Computed values

* CaSc3Al8 (R3m): r2SCAN volume of the conventional unit cell (hexagonal axes, Z = 3) 673.6 Å³
* SnTe2 (P6_3mc, No. 186): PBEsol volume of the conventional unit cell (6 atoms) 180.4 Å³